Calculated properties

formula; symmetry; method; result
KBeScSe3; Cmcm; HSE06; calculated energy band gap 2.51 eV
Sc2MgAu4In; R-3m; r²SCAN; "minimum Mg–Au interatomic distance 2.79 Å; minimum Sc–Au interatomic distance 2.84 Å; minimum Au–In interatomic distance 2.94 Å"